Calculated properties

epsilon-InSe (P-6m2)
functional: PBE+D3
unit cell volume (8 atoms): 238.4 Å³

Ta-Cr compound Ta₄Cr (R-3m)
functional: HSE03
unit-cell volume (hexagonal axes): 251.6 Å³
number of formula units Z: 3

C₁₄H₈O₂ (P2₁/c)
functional: r2SCAN+D3(BJ)
cell volume V (Z = 2): 470.4 Å³
volume per atom: 9.800 Å³

Li2MgAg4Zn (C2/m)
functional: SevenNet-0 (machine-learned potential)
cell volume: 267.9 Å³
number of formula units Z: 2

dysprosium aluminum germanide DyAl₂Ge₂ (P-3m1)
functional: r2SCAN
unit cell volume (Z = 1): 102.7 Å³
volume per atom: 20.54 Å³

VOBr (Pmmn)
functional: rVV10
volume of the conventional unit cell (6 atoms): 108.9 Å³
volume per atom: 18.15 Å³

Ta-Ru-Co compound Ta₂RuCo₃ (R-3m)
functional: r2SCAN
unit-cell volume (hexagonal axes, 18 atoms): 236.3 Å³

thallium gallium aluminum antimonide Tl₂Ga₂AlSb₅ (R3m)
functional: r2SCAN
unit cell volume (hexagonal axes): 967.2 Å³
number of atoms in the cell: 30

cerium thorium hafnium oxide CeTh₆HfO₁₆ (F-43m)
functional: r2SCAN
volume of the conventional unit cell (96 atoms): 1370 Å³
volume per atom: 14.27 Å³

vanadium nitride VN (P6₃mc)
functional: PBE
cell volume V: 42.82 Å³
number of atoms in the cell: 4
volume per atom: 10.71 Å³

Mg-Zr-Zn compound Mg₄ZrZn₅ (P4/mmm)
functional: r2SCAN
unit cell volume (10 atoms): 174.2 Å³

Sn₂ZrHfBa₄O₁₂ (I4/mmm)
functional: PBE
cell volume V: 593.9 Å³
number of formula units Z: 2
volume per atom: 14.85 Å³

ordered MgTe₀.₅Se₀.₅ (R3m)
functional: HSE06+D3
unit cell volume (hexagonal axes): 341.3 Å³
number of atoms in the cell: 12

NbTa₂PS₁₀ (Pmm2)
functional: PBEsol
unit-cell volume (Z = 1): 300.5 Å³

Cs2ZnSnTe4 (I-42m)
functional: r2SCAN+rVV10
unit cell volume: 603.5 Å³
number of atoms in the cell: 16

Ba-Rh compound Ba₅Rh (Pmma)
functional: r2SCAN
unit cell volume (Z = 2): 610.4 Å³

Fe-Co-Ni compound FeCo₂Ni₃ (C2/m)
functional: PBEsol
cell volume V: 126.5 Å³
number of atoms in the cell: 12

Ca-Hg compound CaHg₃ (P6₃/mmc)
functional: r2SCAN
cell volume: 195.8 Å³
number of formula units Z: 2
volume per atom: 24.48 Å³

Rb₃K₃H₄Cl₂ (C2)
functional: BLYP+D3
unit cell volume: 729.2 Å³
number of formula units Z: 2

Sc₄CdC₂S (P-6m2)
functional: PET-OMat-S (machine-learned potential)
unit cell volume: 137.4 Å³
number of atoms in the cell: 8

Ti-Cd compound TiCd (P4/nmm)
functional: MACE-MPA-0 (machine-learned potential)
unit-cell volume (4 atoms): 76.99 Å³

Ti-Pt-Au-Li compound TiPtAuLi (I-4m2)
functional: AM05
unit cell volume (8 atoms): 118.1 Å³

platinum vanadium sulfide PtV₂S₆ (C2/m)
functional: r2SCAN+D3(BJ)
cell volume V: 312.7 Å³
number of atoms in the cell: 18

akimotoite (MgSiO₃)
functional: vdW-DF2
cell volume V (hexagonal axes): 278.7 Å³
number of formula units Z: 6
volume per atom: 9.290 Å³

europium palladium silicide EuPd₂Si₂ (I4/mmm)
functional: revPBE+D3
unit cell volume: 169.4 Å³
number of formula units Z: 2
volume per atom: 16.94 Å³

Al2NP (P-6m2)
functional: PBE+D3(BJ)
conventional cell volume (4 atoms): 76.91 Å³

molybdenum nitride Mo₅N₆ (P6₃/mcm)
functional: r2SCAN
cell volume V: 229.2 Å³
number of atoms in the cell: 22
volume per atom: 10.42 Å³

Sc-Hf-Zn-Sn compound ScHfZnSn (P4mm)
functional: r2SCAN+rVV10
unit cell volume (4 atoms): 79.53 Å³

Os-Ga compound OsGa₃ (P4₂/mnm)
functional: r2SCAN
cell volume: 285.3 Å³
number of atoms in the cell: 16

Sr-La-Al compound Sr₃LaAl₈ (Pmma)
functional: r2SCAN
unit cell volume (Z = 2): 595.7 Å³
volume per atom: 24.82 Å³

erbium iron oxide ErFeO₃ (Pnma)
functional: r2SCAN+D3
unit cell volume: 217.8 Å³
number of formula units Z: 4

platinum palladium silicide PtPdSi₂ (Pmn2₁)
functional: LDA
unit cell volume: 116.4 Å³
number of atoms in the cell: 8